First-principles data

| crystal | space group | method | result |
|---|---|---|---|
| EuVHO2 | P4/mmm | r²SCAN | volume of the unit cell 55.40 Å³; number of formula units Z 1; volume per atom 11.08 Å³ |
| low cristobalite (silicon dioxide) | - | DFT-LDA | volume of the unit cell (Z = 4) 166.1 Å³; volume per atom 13.84 Å³ |
| C8H8O2Se | P-1 | r2SCAN+rVV10 | volume of the unit cell (Z = 4) 728.1 Å³ |
| Rb3(NO2)I2 | C2 | r2SCAN+rVV10 | volume of the unit cell (16 atoms) 550.7 Å³ |
| Nd2Bi | I4/mmm | r2SCAN+rVV10 | volume of the unit cell 380.0 Å³; number of atoms in the cell 12; volume per atom 31.67 Å³ |
| Ag2MgSiS3Se | Cm | GGA-PBEsol | volume of the unit cell (16 atoms) 350.1 Å³ |
| UH2O4 | Cmce | GGA-PBEsol | volume of the unit cell 289.6 Å³; number of atoms in the cell 28 |
| copper scandium oxide (CuScO2) | R3m | DFT-LDA | volume of the unit cell (hexagonal axes) 142.6 Å³; number of formula units Z 3 |
| MnFeIr2Co2Ga2 | P-4m2 | GGA-PBEsol | volume of the unit cell (8 atoms) 100.3 Å³; volume per atom 12.54 Å³ |
| CaAg4Sb2 | R-3m | MACE-MPA-0 (machine-learned potential) | volume of the unit cell (hexagonal axes) 479.1 Å³; number of atoms in the cell 21 |
| LiCa6Nb16O32 | P2 | r²SCAN | volume of the unit cell 688.6 Å³; number of formula units Z 1 |
| BaPt2SnSb | P2_1/m | r²SCAN | volume of the unit cell (Z = 2) 242.2 Å³ |